First-principles data

## Sc$_{3}$Se$_{2}$S$_{2}$ (C2/m)
r2SCAN results
average second-order on-site IFC of Sc atoms: 114 N/m
average second-order on-site IFC of Se atoms: 118 N/m
average second-order on-site IFC of S atoms: 127 N/m

## LiV$_{3}$O$_{3}$F$_{7}$ (P1)
r²SCAN+U results
V 3d orbital occupancy per atom: 2.9
DOS-weighted average of E − E$_{VBM}$ over occupied V 3d states: -3.89 eV
O 2p orbital occupancy per atom: 4.7
DOS-weighted average of E − E$_{VBM}$ over occupied O 2p states: -3.97 eV
F 2p orbital occupancy per atom: 5.6
DOS-weighted average of E − E$_{VBM}$ over occupied F 2p states: -4.86 eV

## Tl$_{2}$Cu(SeO$_{4}$)$_{2}$·6H$_{2}$O (P2$_{1}$/c)
r2SCAN results
separation of the two highest valence bands in the VBM spin channel: 0.00 eV
energy offset to the valence-band maximum of the other spin channel: 0.59 eV

## BaCr$_{2}$O$_{5}$ (Pmmn)
r²SCAN+rVV10 results
volume per atom: 13.7 Å3/atom

## CdZn$_{2}$S$_{3}$ (Cc)
r2SCAN results
average net Bader charge per Cd atom: 0.93 e
average net Bader charge per Zn atom: 0.97 e
average net Bader charge per S atom: -0.96 e

## PtPbSe (Pca2$_{1}$), in the PtSnSe lattice
LDA results
density of states within about 0.4 eV of the Fermi energy: 0.192 states/eV per atom

## Nb$_{2}$Cr$_{3}$Al (R$\bar{3}$m)
r2SCAN results
B$_{0}$: 214 GPa

## cuprite red copper oxide, $\mathrm{N_{O}}$–$\mathrm{H_{i}}$
HSE06 results
E$_{bind}$ for p-type limit, E$_{F}$ = E$_{v}$ (positive if bound): 1.23 eV
E$_{bind}$ for E$_{F}$ = E$_{v}$ + E$_{g}$/2 (positive if bound): 1.57 eV
E$_{bind}$ for neutral pair from neutral constituents (positive if bound): 1.97 eV

## NaCaMgInBr$_{6}$ (R3)
PBEsol results
effective mass of electrons: 0.72 mₑ

## sillimanite (Al$_{2}$SiO$_{5}$), p-type transport
HSE06+SOC results
absolute Seebeck coefficient S(T = 900 K) at doping level N = 1e+18 cm⁻³: 844 uV/K
absolute Seebeck coefficient S(T = 900 K) at doping level N = 1e+19 cm⁻³: 646 uV/K
absolute Seebeck coefficient S(T = 900 K) at doping level N = 1e+20 cm⁻³: 448 uV/K
absolute Seebeck coefficient S(T = 900 K) at doping level N = 1e+21 cm⁻³: 251 uV/K

## K$_{2}$YIO$_{6}$ (Fm$\bar{3}$m)
r2SCAN results
non-SOC r2SCAN band gap: 3.08 eV

## SrCaGa$_{2}$Sn$_{2}$ (P6$_{3}$/mmc), Sn-119 Mossbauer data
r2SCAN results
tin isomer shift referenced to SnO$_{2}$ or CaSnO$_{3}$: 1.90 mm/s
Sn Mössbauer ΔE$_{Q}$: 0.43 mm/s
main component V$_{zz}$ of the EFG tensor at Sn: -5.23 ×10²¹ V/m²
electric field gradient asymmetry η at the tin nucleus: 0.00

## Fe4Ni3Pt4 (Immm)
r2SCAN results
remark: metallic, and in good metals electrons carry most of the heat
Pugh's ratio B/G: 2.78
longitudinal wave speed c$_{L}$: 4.78 km/s
transverse sound velocity: 2.36 km/s
Debye sound velocity v$_{D}$: 2.65 km/s
Θ$_{D}$: 335 K
minimum lattice contribution to the thermal conductivity: 0.96 W m-1 K-1

## Mg$_{2}$B$_{2}$O$_{5}$ (dimagnesium diborate) (P$\bar{1}$)
r2SCAN results
B 2p orbital occupancy per atom: 1.1
DOS-weighted average of E − E$_{VBM}$ over occupied B 2p states: -4.62 eV
O 2p orbital occupancy per atom: 5.1
DOS-weighted average of E − E$_{VBM}$ over occupied O 2p states: -2.80 eV

## cubic indium monoarsenide (F$\bar{4}$3m)
r²SCAN+rVV10 results
lattice constant a: 6.083 angstrom
observed: a = 6.058 Å (zincblende, ambient conditions)

## ZnAlPSe (R3m), point defect $\mathrm{V_{Al}}$, at the defect's most favorable μ limit
r²SCAN with HSE06 band edges results
remark: further charges may be stable
charge-state +3 formation energy (E$_{F}$ at the VB maximum): 1.61 eV
charge-state +2 formation energy (E$_{F}$ at the VB maximum): 2.09 eV
charge-state +1 formation energy (E$_{F}$ at the VB maximum): 3.04 eV
charge-state 0 formation energy (E$_{F}$ at the VB maximum): 4.49 eV
charge-state -1 formation energy (E$_{F}$ at the VB maximum): 4.91 eV
charge-state -2 formation energy (E$_{F}$ at the VB maximum): 6.29 eV